Calculated properties

When Sb on Te's site in Sb2TeSe2 (space group R-3m) is calculated with a hydrogen-like model (on r2SCAN+rVV10's band mass) (remark: a hydrogen-like estimate), the defect acceptor charge transition level (CTL) relative to E$_V$ from the HSE06 hybrid functional is 0.00 eV and the HSE06 trap depth of the deepest defect level, relative to the nearest band edge is 0.00 eV.